{"formula": "BaSrPdAg intermetallic", "sg": "F-43m, #216", "xc": "DFT (r2SCAN)", "interband ε_2 at 0.5 eV": 20, "interband ε_2 at 0.75 eV": 5.3, "interband ε_2 at 1 eV": 2.6, "interband ε_2 at 1.25 eV": 4.6, "interband ε_2 at 1.5 eV": 14, "interband ε_2 at 2 eV": 13}
{"formula": "Nb12Al3Sn intermetallic", "sg": "Pmmm, #47", "xc": "DFT (r2SCAN)", "interband ε_2 at 0.5 eV": 114, "interband ε_2 at 0.75 eV": 60, "interband ε_2 at 1 eV": 35, "interband ε_2 at 1.25 eV": 36, "interband ε_2 at 1.5 eV": 29, "interband ε_2 at 2 eV": 27}